First-principles data

Task: estimate the DFT (PBE) result for YbAu4 in I4/m.
Answer: elastic shear modulus 22.4 GPa and Young's modulus of elasticity 62 GPa

Q: What does DFT (r2SCAN) give for stannite Cu2MnSnS4 in I-42m?
A: The average volume per atom is 20.3 Å3/atom.